First-principles data

compound  space group  theory  result
rhombohedral Rh3Sn4  R-3m, rhombohedral  PBEsol  unit-cell volume (hexagonal axes, 21 atoms) 415.4 Å³; volume per atom 19.78 Å³
monoclinic FeB2O3F2  Cm, monoclinic  r²SCAN+U  volume of the conventional unit cell 159.0 Å³; number of formula units Z 2
triclinic CsSiS3  P-1, triclinic  PBEsol  volume of the unit cell 273.5 Å³; number of formula units Z 2
cubic MgNi3C  Pm-3m, cubic  PBE  conventional cell volume (Z = 1) 55.70 Å³
orthorhombic Ag2SiO3 (silver metasilicate)  Pmmn, orthorhombic  PBEsol  volume of the unit cell (Z = 2) 151.2 Å³
tetragonal SrLiTeF  P4/nmm, tetragonal  HSE06  unit-cell volume (8 atoms) 177.1 Å³
tetragonal Nb3O7  I4/mmm, tetragonal  r2SCAN  unit cell volume (Z = 6) 839.4 Å³
rhombohedral PbHf(BO3)2  R-3, rhombohedral  r2SCAN  cell volume (hexagonal axes) 369.0 Å³; number of atoms in the cell 30
Y6AsPSb4  Cmmm  CHGNet 0.3.0 (machine-learned potential)  cell volume V (Z = 2) 673.9 Å³; volume per atom 28.08 Å³
La3SbTe2  Immm  r2SCAN  unit cell volume 414.8 Å³; number of atoms in the cell 12
rhombohedral CdGa4Sb4Se  R3m, rhombohedral  LDA  unit cell volume (hexagonal axes, Z = 3) 832.6 Å³
WC-type tungsten mononitride  -  optB88-vdW  unit cell volume (2 atoms) 20.76 Å³
GeSnO3  Pm-3m  PBE  unit cell volume 67.22 Å³; number of formula units Z 1
monoclinic Lu3ScGe4  Cm, monoclinic  r2SCAN  volume of the conventional unit cell (Z = 2) 328.0 Å³
tetragonal KTbSe4  P4/nbm, tetragonal  PBE  volume of the conventional unit cell 331.9 Å³; number of atoms in the cell 12
PtAg  P4/mmm  PET-OMat-S (machine-learned potential)  conventional cell volume (Z = 3) 99.17 Å³